Simulation summary

With r2SCAN meta-GGA, we obtain for Ti$_3$Sn$_7$O$_{20}$ (Cmmm) (at 300 kelvin) a κ$_{ph}$ ∥ a of 16 W/(m·K), a κ$_L$ along b of 15 W/(m·K) and a c-axis phonon thermal conductivity k$_{ph}$ of 19 W/(m·K). With r2SCAN meta-GGA, we obtain for PbFCl-type praseodymium oxychloride (P4/nmm) (at 300 kelvin) a κ$_{ph}$ ∥ a of 7.7 W/(m·K), a κ$_L$ along b of 7.7 W/(m·K) and a c-axis phonon thermal conductivity k$_{ph}$ of 2.2 W/(m·K). With r2SCAN+rVV10, we obtain for Sr$_3$AlP$_3$ (Pnma) (at 600 kelvin) a κ$_{ph}$ ∥ a of 0.97 W/(m·K), a κ$_L$ along b of 2.1 W/(m·K) and a c-axis phonon thermal conductivity k$_{ph}$ of 1.1 W/(m·K). Calculations on lead arsenite (P2$_1$/c) (at 600 kelvin) with r2SCAN meta-GGA yield a κ$_{ph}$ ∥ a of 0.72 W/(m·K), a κ$_L$ along b of 0.66 W/(m·K) and a c-axis phonon thermal conductivity k$_{ph}$ of 0.69 W/(m·K). With r2SCAN meta-GGA, we obtain for CaMgSn (P4/nmm) (at 600 kelvin) a κ$_{ph}$ ∥ a of 2.3 W/(m·K), a κ$_L$ along b of 2.3 W/(m·K) and a c-axis phonon thermal conductivity k$_{ph}$ of 1.8 W/(m·K). Calculations on K$_4$BeAs$_2$ (R$\bar{3}$m) (at 300 kelvin) with r2SCAN+rVV10 yield a κ$_{ph}$ of 1.4 W/(m·K), a k$_L$ (no isotope scattering) of 1.4 W/(m·K), a phonon thermal conductivity for a grain size of 100 nm of 1.1 W/(m·K), a phononic thermal diffusivity of 1.2 mm²/s, a volumetric specific heat at constant volume of 1.15 MJ/(m³ K) and a heat-capacity-weighted relative anharmonic linewidth (% of phonon frequency) of 3.2. With r2SCAN meta-GGA, we obtain for Li$_8$NbO$_6$ (P$\bar{1}$) (at 300 kelvin) a κ$_{ph}$ ∥ a of 4.0 W/(m·K), a κ$_L$ along b of 4.0 W/(m·K) and a c-axis phonon thermal conductivity k$_{ph}$ of 4.3 W/(m·K). Calculations on Bi4Ru2O11 (P-1) (at 300 K) with r2SCAN meta-GGA yield a κ$_{ph}$ of 1.8 W/(m·K), a k$_L$ (no isotope scattering) of 1.8 W/(m·K), a phonon thermal conductivity for a grain size of 100 nm of 1.6 W/(m·K), a phononic thermal diffusivity of 0.76 mm²/s, a volumetric specific heat at constant volume of 2.44 MJ/(m³ K) and a heat-capacity-weighted relative anharmonic linewidth (% of phonon frequency) of 4.2.